First-principles data

We ran PBEsol on CaIrRuGe2 (space group I-4m2, tetragonal) and found that its volume of the conventional unit cell (10 atoms) is 177.1 Å³. When In6Ga6As11P (space group Amm2, orthorhombic) is calculated with PBEsol, the volume of the unit cell is 1266 Å³ and the number of atoms in the cell is 48.